Computed values

[MACE-MPA-0 (machine-learned potential)] Zr2NbCN2 (space group No. 107): unit-cell volume (12 atoms) = 144.9 Å³
[TM] ZnSr3O4 (space group No. 221): cell volume V = 126.0 Å³, number of atoms in the cell = 8, volume per atom = 15.75 Å³
[DFT-r2SCAN] Cd2Sb2O7 (cadmium pyroantimonate) (space group No. 12): cell volume V (22 atoms) = 343.2 Å³
[DFT-r2SCAN] Ga2Pd3Ca (space group No. 191): volume of the conventional unit cell (Z = 1) = 106.7 Å³
[SOGGA] cubic barium silicide: conventional cell volume = 291.4 Å³, number of atoms in the cell = 12
[PET-OMat-S (machine-learned potential)] AgSc2 (space group No. 139): conventional cell volume (6 atoms) = 132.2 Å³
[PET-MAD-S 1.6 (machine-learned potential)] ScTe4 (space group P4/mcc): unit-cell volume = 320.0 Å³, number of atoms in the cell = 10
[r²SCAN+D3] SnGeS3 (space group P21/c): unit cell volume (Z = 4) = 494.6 Å³
[DFT-PBEsol] BiInS2 (space group No. 12): cell volume (Z = 4) = 405.0 Å³
[DFT-r2SCAN] Pt2MnTi (space group No. 123): conventional cell volume = 59.24 Å³, number of atoms in the cell = 4
[PBE+U] Ba3NiSi2O8 (space group C2/c): cell volume V (Z = 4) = 810.3 Å³
[DFT-PBEsol] Ga2RbF7 (space group No. 65): volume of the conventional unit cell = 254.0 Å³, number of formula units Z = 2, volume per atom = 12.70 Å³
[PET-OMat-S (machine-learned potential)] NiAs-type PtBi: unit cell volume (4 atoms) = 94.42 Å³, volume per atom = 23.60 Å³
[DFT (LDA)] ordered BeSe0.5S0.5 (space group No. 115): unit cell volume = 60.56 Å³, number of atoms in the cell = 4
[r²SCAN+U] Zn2FeP2O8 (space group No. 14): unit cell volume (26 atoms) = 326.0 Å³
[MACE-MPA-0 (machine-learned potential)] Co2Ir (space group No. 164) (remark: not the ground state): cell volume (3 atoms) = 37.34 Å³, volume per atom = 12.45 Å³